Calculated properties

compound & space group & functional & result \\
\hline
MoSc3O6 & R-3, no. 148 & DFT-HSE06 & conventional cell volume (hexagonal axes, 60 atoms) 715.8 Å³ \\
InBN2 & P-6m2, no. 187 & rev-vdW-DF2 & conventional cell volume 60.98 Å³; number of formula units Z 1 \\
Ni4YB & P6/mmm, no. 191 & DFT-r2SCAN & conventional cell volume (Z = 2) 145.8 Å³ \\
TaLi2NaO4 & C2/m, no. 12 & DFT-r2SCAN & conventional cell volume 329.6 Å³; number of atoms in the cell 32 \\
LiTi2Ir3 & P4/mmm & DFT-HSE06 & conventional cell volume (6 atoms) 82.85 Å³; volume per atom 13.81 Å³ \\
brucite-type FeO2H2 & - & r2SCAN+U+rVV10 & conventional cell volume (Z = 1) 41.20 Å³; volume per atom 8.240 Å³ \\
PdGeSe & Pca21, no. 29 & r2SCAN+rVV10 & conventional cell volume 222.0 Å³; number of atoms in the cell 12 \\
Mg2RhIn & Cmcm & DFT-PBEsol & conventional cell volume 279.1 Å³; number of formula units Z 4 \\
AuMnTiP & P21/m, no. 11 & r2SCAN+rVV10 & conventional cell volume (80 atoms) 1132 Å³ \\
ZnMgGeO4 & Imma, no. 74 & DFT-r2SCAN & conventional cell volume (Z = 4) 287.5 Å³ \\
Pt2Mn & C2/m, no. 12 & DFT-r2SCAN & conventional cell volume 180.0 Å³; number of atoms in the cell 12 \\
RbKCuP & P21/m & r2SCAN+rVV10 & conventional cell volume 214.6 Å³; number of formula units Z 2 \\
thortveitite-type In2Ge2O7 & - & r2SCAN+rVV10 & conventional cell volume (Z = 2) 282.9 Å³ \\
Ni5MgAs3 & Cmcm, no. 63 & DFT-r2SCAN & conventional cell volume 514.4 Å³; number of atoms in the cell 36 \\
Al2Sc4InYN8 & Cm, no. 8 & DFT-PBE & conventional cell volume 451.8 Å³; number of formula units Z 2; volume per atom 14.12 Å³ \\
Al4In4P3As5 & Cm, no. 8 & DFT-r2SCAN & conventional cell volume 783.4 Å³; number of formula units Z 2 \\
K3GePo3 & C2/c, no. 15 & r2SCAN+rVV10 & conventional cell volume 2170 Å³; number of formula units Z 8 \\
B5N4P & I-4m2 & DFT-PBEsol & conventional cell volume (Z = 2) 137.2 Å³ \\
GaMn3Cr2 & P4/mmm, no. 123 & OFR2 & conventional cell volume 66.96 Å³; number of atoms in the cell 6 \\
Be5CaN4 & I-4, no. 82 & DFT-PBE & conventional cell volume 155.8 Å³; number of formula units Z 2 \\
Sc2MgTe4 & C2/m, no. 12 & DFT-HSE06 & conventional cell volume (14 atoms) 406.7 Å³ \\
NaSi3BO8 & P-1, no. 2 & rev-vdW-DF2 & conventional cell volume (Z = 2) 297.7 Å³ \\
Ca2GaSnN & P21/m & DFT-r2SCAN & conventional cell volume 214.1 Å³; number of formula units Z 2 \\
Hg3GeO4 & P1, no. 1 & SevenNet-0 (machine-learned potential) & conventional cell volume (8 atoms) 156.5 Å³ \\